When CrSb3S8 (R-3m) is calculated with LDA, the magnetic moment per formula unit is 1.51 μB.
When ErTiSi (P4/nmm) is calculated with HSE06, the net magnetic moment is 3.44 μB per formula unit.
We ran r²SCAN on Zr2Se (Pnnm) and found that its total magnetic moment is 0.00 μB per formula unit.
When LiGa6Si (R-3m) is calculated with r²SCAN, the total spin moment is 0.00 μB/formula unit.
When hexagonal LiGaSn (P6_3mc, No. 186) is calculated with PBE, the net moment per formula unit is 0.00 μB.
We ran PBE on hexagonal LuPtIn (P-62m, No. 189) and found that its total spin moment per formula unit is 0.00 μB.
When monoclinic KZnAsO4 (Cc, No. 9) is calculated with r²SCAN, the total magnetic moment per formula unit is 0.00 μB.
We ran r²SCAN on KLaF4 (P-6) and found that its net moment per formula unit is 0.00 μB.
We ran r²SCAN on orthorhombic Y2B4C (Immm, No. 71) and found that its magnetic moment is 0.00 μB per formula unit.
When tetragonal Sr8ZnBi5 (I-4, No. 82) is calculated with r²SCAN+rVV10, the magnetic moment per formula unit is 1.00 μB.
We ran r²SCAN+rVV10 on orthorhombic BaAu (Pnma, No. 62) and found that its total spin moment per formula unit is 0.00 μB.
We ran r²SCAN+U on cubic VTcF6 (Fm-3m, No. 225) and found that its total spin moment is 0.00 μB per formula unit.
When orthorhombic YNiSi2 (Cmcm, No. 63) is calculated with PBEsol, the total magnetic moment is 0.00 μB per formula unit.
We ran r²SCAN on triclinic MnFeO3 (P1, No. 1) and found that its net moment is 1.5 μB/formula unit.
We ran BLYP on B2 PuSe (remark: another spin order may be lower) and found that its magnetic moment per formula unit is 5.98 μB.
We ran PBEsol on tetragonal Zr2CoPtCu2In2 (P-4m2, No. 115) and found that its total magnetic moment is 0.24 μB per formula unit.
When tetragonal ZrTi2Ge (P4_2/n, No. 86) is calculated with r²SCAN+rVV10, the magnetic moment per formula unit is 0.00 μB.
When tetragonal YNiGe (I4_1md, No. 109) is calculated with r²SCAN, the total spin moment is 0.00 μB per formula unit.
When V4O9 (Pnma) is calculated with r²SCAN, the net moment is 2.00 μB/formula unit.
We ran HSE06 on tetragonal AgHfSbSe4 (P4_122, No. 91) and found that its total spin moment is 0.00 μB/formula unit.
When Na2CaCu3O6 (P-1) is calculated with r²SCAN, the net magnetic moment is 0.00 μB per formula unit.
We ran r²SCAN+rVV10 on Hf6Ga3Ge7Te2 (I-4m2) and found that its magnetic moment per formula unit is 0.00 μB.
When Mn2Au10AlIn (I4/mmm) is calculated with TASK (remark: another spin order may be lower), the magnetic moment per formula unit is 9.24 μB.
When rhombohedral BiTeF (R-3m, No. 166) is calculated with rev-vdW-DF2, the total spin moment is 0.00 μB/formula unit.
When V2S5 (C2/c) is calculated with r²SCAN+D3(BJ) (remark: another spin order may be lower), the total spin moment per formula unit is 4.00 μB.
When Na2FeSc3O7 (P63/mmc) is calculated with r²SCAN+U, the total spin moment per formula unit is 0.00 μB.
When monoclinic Cs2BeSiS4 (C2, No. 5) is calculated with r²SCAN+rVV10, the total magnetic moment is 0.00 μB/formula unit.
When tetragonal Fe7Ir (I4/mmm, No. 139) is calculated with HSE06, the magnetic moment per formula unit is 21.09 μB.
When tetragonal Nb4WSi3 (I4/mcm, No. 140) is calculated with r²SCAN, the total magnetic moment is 0.00 μB/formula unit.
We ran r²SCAN+rVV10 on trigonal Cr2SiOSe4 (P3m1, No. 156) (remark: the magnetic order is undecided) and found that its net moment is 1.80 μB/formula unit.
When tetragonal SbTiO3 (P4mm, No. 99) is calculated with PBE+rVV10L+U (remark: another spin order may be lower), the total spin moment is 0.90 μB per formula unit.
When Cs2NbTe3 (C2/m) is calculated with PBE, the magnetic moment per formula unit is 0.00 μB.